formula  space group  system  theory  remark  formation energy ΔEf with the Fermi level at the center of the bandgap [eV]
lanthanum silver oxysulfide (LaAgOS)  P4/nmm  O vacancy, in the growth that favours it most  r2SCAN with HSE06 band edges  further charges may be stable; The perfect crystal gains by a distortion that a defect or a carrier set off in another calculation, so it is probably unstable at 0 K, and these numbers are for the undistorted form  1.62
Ga2Cu2SeS3  C2  S vacancy, site 4c at 0.25 0.24 0.25, in the growth that favours it most  r2SCAN with HSE06 band edges  further charges may be stable  1.70
SrSnS3  Pnma  N on S's site, site 4c at 0.47 0.25 0.1, in the growth that favours it most  r2SCAN with HSE06 band edges  -  3.16
spinel Sn3N4  Fd-3m  Sn vacancy, site 16d at 0.5 0.5 0.5, in equilibrium with the phases into which the crystal would decompose  r2SCAN with HSE06 band edges  further charges may be stable  5.39
CdAg4Si2S7  Cc  S vacancy, site 4a at 0.43 0.28 0.94, in the growth that favours it most  r2SCAN with HSE06 band edges  further charges may be stable  1.77
CaMgSi  Pnma  B on Si's site, in the growth that favours it most  r2SCAN with HSE06 band edges  further charges may be stable  1.67
bismuth scandate (BiScO3)  R3c  Cl-for-O substitution, in the growth that favours it most  r2SCAN with HSE06 band edges  further charges may be stable  2.38
cubic inverse perovskite Ca3GeO  -  O on the Ge site, in the growth that favours it most  r2SCAN with HSE06 band edges  further charges may be stable  3.03
GaCdAsS  R3m  In-for-Cd substitution, in the growth that favours it most  r2SCAN with HSE06 band edges  -  -0.14
CuAg2AsO4  P1  Nd-for-Ag substitution, site 1a at 0.17 0.75 0.53, in the growth that favours it most  r2SCAN with HSE06 band edges  further charges may be stable  2.64
Bi3LuO6  R-3  Cl-for-O substitution, site 18f at 0.02 0.17 0.87, in the growth that favours it most  r2SCAN with HSE06 band edges  further charges may be stable  1.43
AlZnLa3S7  P6_3  In-for-Zn substitution, in the growth that favours it most  r2SCAN with HSE06 band edges  further charges may be stable  0.54